DFT results

At the hybrid DFT (HSE06) level, ZnS(110) [F-43m] covered by ZnSe(110) [F-43m] (remark: this method missed its lab check) shows a conduction-band offset (ZnSe minus ZnS) of -0.34 eV.
At the r2SCAN+rVV10 with HSE06 band edges level, F-43m ZnTe(100) on Pnma LaAsTe(101) shows a conduction-band offset (ZnTe minus LaAsTe) of 1.50 eV.
According to r2SCAN+rVV10 with HSE06 band edges, ZnTe(110) [F-43m] covered by Sb2TeSe2(0001) [R3m] has a conduction-band offset (Sb2TeSe2 minus ZnTe) of -1.10 eV.
At the hybrid DFT (HSE06) level, Si(110) [Fd-3m] covered by CuCl(110) [F-43m], lattice match 2 (remark: this method missed its lab check) shows a conduction-band offset (CuCl minus Si) of 1.59 eV.